Computed values

[DFT-PBEsol] AlB2-type B2Nb: cell volume = 27.19 Å³, number of formula units Z = 1
[DFT-PBEsol] monoclinic AgAu2BrSe3Te (Cm, No. 8): unit-cell volume = 417.7 Å³, number of formula units Z = 2, volume per atom = 26.11 Å³
[DFT (r2SCAN)] hexagonal zirconium iridium germanide ZrIrGe (P-62m, No. 189): cell volume V = 155.2 Å³, number of atoms in the cell = 9, volume per atom = 17.24 Å³
[DFT (r2SCAN)] orthorhombic Cs2CuSnTe4Tl (P2_12_12_1, No. 19): cell volume (Z = 4) = 1400 Å³, volume per atom = 38.90 Å³
[DFT (r2SCAN)] KCuZrF7 (Cmcm): unit-cell volume (80 atoms) = 1068 Å³
[SevenNet-0 (machine-learned potential)] orthorhombic intermetallic TiTaW2 (Cmm2, No. 35): cell volume V = 133.6 Å³, number of formula units Z = 2
[DFT (r2SCAN)] CInNb2 MAX phase (P6_3/mmc, No. 194): unit-cell volume = 126.5 Å³, number of atoms in the cell = 8, volume per atom = 15.81 Å³
[rev-vdW-DF2] rhombohedral C2NbSi (R3m, No. 160): cell volume (hexagonal axes) = 152.6 Å³, number of atoms in the cell = 12